DFT (r2SCAN) run on HfBa4O6 (R-3c), at 600 K finished: median mean free path Λ of thermal energy carriers = 6.8 nm, median phonon group velocity (heat-carrying modes) = 2.1 km/s, median lifetime of heat-carrying phonons = 3.1 ps
DFT (r2SCAN) run on Ca2AgRuO6 (R3), at 300 K finished: median mean free path Λ of thermal energy carriers = 23 nm, median phonon group velocity (heat-carrying modes) = 2.7 km/s, median lifetime of heat-carrying phonons = 6.9 ps
r2SCAN+U run on NiTe6O13 (R-3), at 600 K finished: median mean free path Λ of thermal energy carriers = 15 nm, median phonon group velocity (heat-carrying modes) = 2.3 km/s, median lifetime of heat-carrying phonons = 5.8 ps
DFT (r2SCAN) run on beta-aluminum titanate (Cmcm), at 600 K finished: median mean free path Λ of thermal energy carriers = 30 nm, median phonon group velocity (heat-carrying modes) = 4.5 km/s, median lifetime of heat-carrying phonons = 6.2 ps
DFT (r2SCAN) run on CBBF (CsBe2(BO3)F2) (R32), at 300 K finished: median mean free path Λ of thermal energy carriers = 5.3 nm, median phonon group velocity (heat-carrying modes) = 3.7 km/s, median lifetime of heat-carrying phonons = 1.3 ps
DFT (r2SCAN) run on V5KSe8 (Cm), at 600 K finished: median mean free path Λ of thermal energy carriers = 12 nm, median phonon group velocity (heat-carrying modes) = 2.2 km/s, median lifetime of heat-carrying phonons = 4.6 ps
DFT (r2SCAN) run on AgGaO2 (Pna21), at 300 K finished: median mean free path Λ of thermal energy carriers = 2.1 nm, median phonon group velocity (heat-carrying modes) = 1.5 km/s, median lifetime of heat-carrying phonons = 1.8 ps
r2SCAN+rVV10 run on AlIn3As4 (P-43m), at 600 K finished: median mean free path Λ of thermal energy carriers = 120 nm, median phonon group velocity (heat-carrying modes) = 2.2 km/s, median lifetime of heat-carrying phonons = 52 ps